Benchmark for rock-salt MgSe (Fm-3m)

Heat capacity at 300 K. Calculations give 48.26 J/(K mol MgSe) with r²SCAN, 48.02 J/(K mol MgSe) with DFT-LDA, 48.24 J/(K mol MgSe) with GGA-PBEsol, 48.4 J/(K mol MgSe) with r2SCAN, quasi-harmonic to first order, at constant pressure, with the electrons' part, if any, 48.76 J/(K mol MgSe) with PET-OMAD-S (machine-learned potential) and 48.7 J/(K mol MgSe) with GGA-PBE. Experiment gives 47.98 J/(mol K) (heat capacity, rock salt, 298 K).

Density. Calculations give 4.2 g/cm³ with HSE, 4.28 g/cm³ with HSEsol, 4.23 g/cm³ with r2SCAN+rVV10, 4.186 g/cm³ with r²SCAN, 4.113 g/cm³ with GGA-PBE, 4.37 g/cm³ with DFT-LDA, 4.274 g/cm³ with r2SCAN+D3(BJ), 4.243 g/cm³ with GGA-PBEsol, 4.42 g/cm³ with HSE06+D3, 4.2 g/cm³ with r2SCANh and 4.07 g/cm³ with B3LYP. Experiment gives 4.21 g/cm³ (rock salt) and 4.2 g/cm³ (rock salt).